Computed values

According to r2SCAN, the Mössbauer hyperfine parameters of 119Sn in tetragonal SnGaRh2Ba in I4mm has a Sn Mössbauer shift δ (w.r.t. CaSnO3 or SnO2) of 1.89 mm/s, a Sn Mössbauer ΔEQ of -0.25 mm/s, an electric field gradient Vzz at Sn of 2.97 ×10²¹ V/m² and a quadrupole asymmetry parameter for tin of 0.00.
According to r2SCAN, monoclinic Lu2Ba2O5 in C2/m has a mean atomic volume of 17.9 Å³/atom.
According to r2SCAN+rVV10, orthorhombic CoSbS in Pca21 has a net magnetization of 0.00 Bohr magnetons per atom.
At the r2SCAN level, orthorhombic InHI in Immm (remark: doubtful: it relaxed to a cell whose proportions differ from the given one's by over 8%) shows a mean atomic volume of 33.9 Å³/atom.
At the r2SCAN+U+rVV10 level, orthorhombic Cr2O5 in Pmmn (T = 600 K) shows a lattice thermal conductivity κL of 2.9 W m-1 K-1, a kL (no isotope scattering) of 2.9 W m-1 K-1, a lattice contribution to the thermal conductivity with 100 nm grains of 2.5 W m-1 K-1, a thermal diffusivity of the lattice of 1.0 mm²/s, an isochoric heat capacity per unit volume of 2.91 MJ/(m³ K) and an anharmonic linewidth/frequency (heat-capacity-weighted, %) of 4.5.
According to r2SCAN+rVV10, trigonal HgGeAsBr in P3m1 has a calculated minimum direct band gap with spin-orbit coupling of 1.61 eV.
At the HSE06 level, LaScMgGe2 in I-4m2 shows a calculated Eg of 0.00 eV.
At the r2SCAN level, antiperovskite InHo3N shows an average net Bader charge per Ho atom of 1.39 e, an average net Bader charge per In atom of -2.17 e and an average net Bader charge per N atom of -2.01 e.
According to r2SCAN, tetragonal AgTi2HfN in P4/mmm has an unscreened free-carrier plasma energy ħω_p of 2.67 eV, a lowest of the three principal unscreened plasma energies of 2.17 eV, a lowest plasmon energy of 13.74 eV, a solar absorptance αs (opaque) of 47 %, a daylight transmittance of a 10 nm film of 24 % and a hyperbolic bandwidth of 0.00 eV.
At the r2SCAN+U level, tetragonal TiMnSr2O6 in P4/mmm shows an average vibrational frequency of the strontium atoms of 137 cm-1, an average vibrational frequency of the manganese atoms of 321 cm-1, an average vibrational frequency of the titanium atoms of 312 cm-1 and an average vibrational frequency of the oxygen atoms of 400 cm-1.
At the r2SCAN+D3(BJ) level, P substituting for Se in ZrSe2 in C2/m (1 in 24) shows a calculated max. energy gap near EF of 0.519 eV and a calculated gap between the highest occupied and lowest unoccupied levels of 0.000 eV. In experiments on undoped ZrSe2 (phase not stated), the band gap is 1.2 eV (single crystal, 298 K, indirect, E perpendicular to c, optical transmission).
At the MACE-MPA-0 (machine-learned potential) level, tetragonal ZnLaN in P42/mmc shows a softest optical mode frequency at q = 0 (negative if unstable) of -128.7 cm-1.
According to r2SCAN, orthorhombic GaSr2Ge in Amm2 has a lightness (L*) of 72, a color coordinate a* of 4, a CIE b* of -2 and a chroma C* of 4.
According to r2SCAN, hexagonal AlOs3Sc2 in P63/mmc has an E_form of -0.49 eV atom⁻¹.
According to r2SCAN+SOC, rhombohedral MnSrTl2Cl6 in R-3 has a MCA constant of -0.026 MJ/m³ and a magnetocrystalline anisotropy energy of -0.047 meV per magnetic atom.
According to r2SCAN, rhombohedral Zn12Mg5La2 in R-3m has a wavelength at the reflectance minimum of 390 nm and a reflectance at the dip minimum of 62 %.
According to r2SCAN, WMo2Ni3Pd3 in Pmmn has a rigidity modulus of 99 GPa and a Young's modulus E of 262 GPa.
According to HSE06, rhombohedral BiInRb2I6 in R3 (at 1 gigapascals) (remark: without LO-TO splitting) has an ω_max(Γ) of 117 cm-1.
At the HSE06 level, triclinic C11H13FN2O5 in P-1 shows a calculated minimum direct band gap of 4.49 eV and a calculated energy gap including spin-orbit interaction of 4.43 eV.
At the r2SCAN+U level, triclinic Ag2FeB2O6 in P-1 shows a rigidity modulus of 42.6 GPa, a Young's modulus E of 115 GPa, a Poisson ratio (ν) of 0.35, a density of 5.47 g cm⁻³, a bulk modulus B of 110 GPa and a universal elastic anisotropy (AU) of 2.7.
According to r2SCAN+rVV10 shifted to the HSE06 gap, orthorhombic GaKRb2Sb2 in Ibam has a refractive index n (λ → ∞) of 2.77, an electronic dielectric constant of 7.65, a refractive index n (λ = 589 nm) of 3.23, a birefringence Δn at long wavelengths of 0.182, a birefringence at 589 nm of 0.494 and a photon energy hν at the 1 per micron onset of direct absorption of 1.46 eV.
At the r2SCAN level, Nb migration by the vacancy mechanism in ZrO2 (monoclinic, on Zr's site, paired with a vacancy of Zr, charge -3) (remark: this method missed its lab check) shows a barrier height for migration in the [0 0 1] direction of 3.13 eV.
At the r2SCAN level, orthorhombic Co5Fe6Mn in Cmmm shows a rigidity modulus of 100 GPa, a Young's modulus E of 254 GPa, a Poisson ratio (ν) of 0.27, a density of 8.20 g cm⁻³, a bulk modulus B of 180 GPa and a universal elastic anisotropy (AU) of 0.65.
At the r2SCAN level, Sc5Pd2Bi in I4/mcm shows an elastic tensor component C11 of 107 GPa, an elastic tensor component C12 of 63.4 GPa, an elastic tensor component C13 of 75.4 GPa, an elastic tensor component C33 of 86.5 GPa, an elastic tensor component C44 of 43.7 GPa and an elastic tensor component C66 of 18.2 GPa.